First-principles data

According to MACE-MPA-0 (machine-learned potential), the magnesium tin sulfide MgSnS₂ (Pmmm) has a cell volume V of 259.4 Å³ and a number of atoms in the cell of 12.
At the r2SCAN+U level, the calcium neptunium oxide Ca₂NpO₅ (C2/c) shows a cell volume V (Z = 4) of 481.3 Å³.
According to DFT-r2SCAN, Rh₇Ag₂In₈ intermetallic (I4/mmm) has a unit cell volume (Z = 2) of 574.3 Å³ and a volume per atom of 16.89 Å³.
According to GFN1-xTB (tight binding), ordered Sn₀.₁₂₅Ge₀.₈₇₅ (P3m1) has a unit cell volume of 202.1 Å³ and a number of atoms in the cell of 8.
According to HSE12s+SOC, Mg₃Ir₂RhSn₃ intermetallic (P-62m) has a volume of the unit cell (9 atoms) of 158.3 Å³.
According to r2SCAN+U, the potassium cobalt oxide K₆Co₄O₁₁ (C2/m) has a conventional cell volume (42 atoms) of 740.0 Å³ and a volume per atom of 17.62 Å³.
According to r2SCAN+D3(BJ)-ATM, C₂BrNO (P-1) has a conventional cell volume of 191.2 Å³ and a number of formula units Z of 2.
According to PET-OMat-S (machine-learned potential), the zinc tin fluoride ZnSnF₆ (R-3) has a unit cell volume (hexagonal axes, 24 atoms) of 349.9 Å³ and a volume per atom of 14.58 Å³.
According to PET-MAD-S 1.6 (machine-learned potential), rock-salt TiC has a volume of the unit cell of 82.04 Å³, a number of formula units Z of 4 and a volume per atom of 10.26 Å³.
At the WC level, the magnesium cadmium zinc telluride MgCd₂ZnTe₄ (Pmm2) shows a conventional cell volume of 257.3 Å³ and a number of formula units Z of 1.
At the r2SCAN+rVV10 level, the hafnium selenide HfSe₂ (R-3m) shows a unit-cell volume (hexagonal axes) of 232.7 Å³ and a number of formula units Z of 3.
According to MACE-MPA-0 (machine-learned potential), the titanium iron oxide TiFeO₃ (R3c) (remark: not the ground state) has a cell volume V (hexagonal axes, Z = 6) of 331.0 Å³.